Computed values

Calculations on Pd2NiSn [P4/mmm, No. 123] with DFT (r2SCAN) yield a unit-cell volume (4 atoms) of 60.02 Å³.